crystal; space group; system; method; remark; result; experimental value
F6SiSr; R-3; -; r2SCAN meta-GGA; -; C15 17.5 GPa; -
KO6RhSr3; R-3c; -; HSE06 hybrid DFT; -; computed energy gap 1.5 eV; -
Si2GeSn; Fmm2; (110) surface, 13.0 Å film, hydrogen-capped; GGA-PBEsol; -; computed minimum direct energy gap 0.728 eV; -
Ge2SbTe3Y6; C2/m; -; r2SCAN+rVV10; -; "mean atoms-in-molecules (AIM) charge on Y 1.73 e; mean atoms-in-molecules (AIM) charge on Ge -2.15 e; mean atoms-in-molecules (AIM) charge on Sb -1.80 e; mean atoms-in-molecules (AIM) charge on Te -1.43 e"; -
B3MnMo3; Cmcm; -; r2SCAN meta-GGA; -; "saturation magnetic polarisation J_s 0.32 T; spin polarization at the Fermi level -6 %"; -
Fe8Ga; I4/mmm; (301) surface; r2SCAN meta-GGA; -; γ_surf 2.3 J/m2; -
C3Ca3Se; P1; for T = 600 K; r2SCAN meta-GGA; -; "50% thermal conductivity accumulation frequency at 100 nm grain size 71 cm^-1; 90% thermal conductivity accumulation frequency at 100 nm grain size 213 cm^-1"; -
In2MnS4Sn; I-42m; -; N12; -; cell volume per atom 24 Å³/atom; -
hexagonal MnSb; -; -; r2SCAN meta-GGA; -; "ε_2^inter(0.5 eV) 83; ε_2^inter(0.75 eV) 46; ε_2^inter(1 eV) 29; ε_2^inter(1.25 eV) 22; ε_2^inter(1.5 eV) 18; ε_2^inter(2 eV) 13"; -
CuNi2Ti; I4/mmm; -; r2SCAN meta-GGA; -; "Ti 3d PDOS at E_F (states/eV/Ti atom) 0.73; Ni 3d PDOS at E_F (states/eV/Ni atom) 0.23; Cu 3d PDOS at E_F (states/eV/Cu atom) 0.11"; -
CdIn2SiAs4; I-42m; -; GW (G0W0@r2SCAN); -; "computed min. direct gap 1.00 eV; quasiparticle weight at the valence band maximum 0.75; quasiparticle weight at the conduction band minimum 0.77; bandgap calculated with spin–orbit coupling (SOC) 0.92 eV; computed minimum direct band gap with spin-orbit coupling 0.92 eV"; -
BiMnRb; P4/nmm; -; r2SCAN with spin–orbit coupling; -; Mn orbital moment for magnetization along the c axis 0.070 μB; -
NbRuAl; Amm2; -; r2SCAN meta-GGA; -; cell volume per atom 15 Å³/atom; -
HfMgO6W; P4_2nm; -; r2SCAN meta-GGA; signs depend on the cell's orientation; "piezoelectric constant e15 -0.13 C m⁻²; piezoelectric constant e31 -0.06 C m⁻²; piezoelectric constant e33 -0.11 C m⁻²"; -
Al5As7In3P; Pm; -; r2SCAN meta-GGA; -; average electron effective mass 0.13 m₀; -
Cd8ZrTi7O24; R3; -; r2SCANh; -; "bandgap calculated with spin–orbit coupling (SOC) 3.98 eV; mass per unit volume 6.20 g/cm3; energy relative to competing phases 36 meV/atom"; -
Ca8PdSn2; C2/m; -; r2SCAN meta-GGA; -; C46 2.3 GPa; -
B8 BaO; -; -; r2SCAN+rVV10; -; bulk modulus K 78 GPa; BaO (rock salt, Fm-3m): bulk modulus = 73.97 GPa (296 K, adiabatic, Hill average of single-crystal constants, ultrasonic pulse)
CoV3(PO4)4; P1; -; r2SCAN+U; -; "E_above_hull 46 meV/atom; mass per unit volume 3.60 g/cm3"; -
In0.625Al0.375As0.875P0.125/In0.625Ga0.375As interface, (001) orientation, at the in-plane lattice constant of InP; -; -; HSE06 with spin–orbit coupling; -; "electron barrier from In0.625Al0.375As0.875P0.125 into In0.625Ga0.375As -0.466 eV; hole barrier from In0.625Al0.375As0.875P0.125 into In0.625Ga0.375As -0.257 eV; computed band gap E_g of In0.625Al0.375As0.875P0.125 1.259 eV; computed band gap E_g of In0.625Ga0.375As 0.536 eV"; -
AlPd3Zn2Zr3; Amm2; -; r2SCAN meta-GGA; -; resistivity–mean free path product along the worst axis 40.1 ×10⁻¹⁶ Ω m²; -
Pd5Sn2Y; Immm; -; r2SCAN meta-GGA; -; bulk modulus K 126 GPa; -
Cu2Ga2S3Se(20-1) surface; C2; terminated by Cu over S, from the bulk band edges; r2SCAN meta-GGA; -; E_vac − E_CBM 4.1 eV; -
BaSrCuZn; R3m; -; r2SCAN+rVV10; -; "V_zz(Zn) 5.49 ×10²¹ V/m²; Zn-site field-gradient asymmetry parameter 0.00; absolute value of the nuclear quadrupole coupling constant of zinc 16.2 MHz; highest zero-field quadrupole resonance frequency of the Zn nuclei 4.86 MHz"; -